{"formula": "Be4SO3", "sg": "Amm2", "xc": "GGA-PBEsol", "remark": "without LO-TO splitting", "highest Γ-point phonon frequency [cm-1]": 901}
{"formula": "hexagonal molybdenum mononitride", "sg": "P6_3/mmc", "xc": "r²SCAN", "superconducting energy gap [meV]": 1.4, "relative spread of the superconducting gap [%]": 57, "λL [nm]": 38, "superconducting coherence length [nm]": 61, "γ (with electron-phonon mass enhancement) [mJ/(K² mol of formula units)]": 2.8, "Fermi-level density of states g(EF) summed over spin [per eV per atom]": 0.34}
{"formula": "monoclinic niobium rhodium sulfide (Nb2RhS6)", "sg": "C2/m", "xc": "r²SCAN+rVV10", "energy per unit area required to peel a layer from the bulk [meV/Å^2]": 23.5, "exfoliation energy [meV per atom]": 76, "density of states D(EF) of the free-standing layer [per eV per atom]": 0.21, "work function W of the 2D sheet [eV]": 6.14, "monolayer thickness t (top to bottom atomic plane) [Å]": 3.66}
{"formula": "tetragonal W2SO5", "sg": "P4mm", "xc": "MACE-MPA-0 (machine-learned potential)", "remark": "doubtful: it relaxed to a cell whose proportions differ from the given one's by over 8%", "wavenumber of the lowest-lying optical phonon at the Brillouin zone centre (negative if imaginary) [cm-1]": -85.46}